| Formula | Space group | Functional | r2SCAN superconducting critical temperature from the anisotropic Eliashberg equations [K] |
|---|---|---|---|
| ErCoIn5 | P4/mmm | anisotropic Eliashberg theory in r2SCAN | 0.0 |
| Pb2La4I3 | P-3m1 | anisotropic Eliashberg theory in r2SCAN | 0.0 |